First-principles data

Calculations on Cs<sub>2</sub>Cu<sub>2</sub>PuO<sub>6</sub> in C2/m, no. 12 with r2SCAN+U yield a mean Bader basin volume (Cs) of 31.9 Å³, a mean Bader basin volume (Cu) of 15.0 Å³, a mean Bader basin volume (Pu) of 13.3 Å³ and a mean Bader basin volume (O) of 15.0 Å³. With r²SCAN, we obtain for EuMgNi<sub>2</sub>Ge<sub>2</sub> in P-3m1, no. 164 a mean Bader basin volume (Eu) of 20.4 Å³, a mean Bader basin volume (Mg) of 5.2 Å³, a mean Bader basin volume (Ni) of 16.7 Å³ and a mean Bader basin volume (Ge) of 22.7 Å³. Calculations on YbNi<sub>4</sub>Au in F-43m, no. 216 with r²SCAN yield a mean Bader basin volume (Yb) of 13.1 Å³, a mean Bader basin volume (Ni) of 12.2 Å³ and a mean Bader basin volume (Au) of 19.7 Å³. With r²SCAN, we obtain for Ti4Nb2Mn in C2/m a mean Bader basin volume (Ti) of 13.4 Å³, a mean Bader basin volume (Nb) of 21.8 Å³ and a mean Bader basin volume (Mn) of 17.5 Å³.